orthorhombic BaVN2 (space group Cmce) by r2SCAN -> electron mass parallel to the a-axis 1.4 m_e, electron mass parallel to the c-axis 3.6 m_e, effective electron mass in the b direction 6.9 m_e
Rb2YPuO4 (space group P2/m) by r2SCAN -> electron mass 2° off the a-axis 0.66 m_e, effective electron mass in the b direction 1.0 m_e, electron effective mass at 2° from the normal to the ab plane 1.1 m_e
Na3CeSm2S6 (space group C2/m) by r2SCAN -> effective electron mass in the b direction 0.71 m_e, electron mass parallel to the a-axis 0.71 m_e, me* (⊥ ab) 0.76 m_e
trigonal YbTiSbO6 (space group P312) by r2SCAN -> me* in the ab plane 22 m_e, electron mass parallel to the c-axis 12 m_e
monoclinic K2Co2PtO6 (space group C2/m) by r2SCAN+U -> electron mass 7° off the a-axis 1.4 m_e, effective electron mass in the b direction 1.8 m_e, electron effective mass at 7° from the normal to the ab plane 3.1 m_e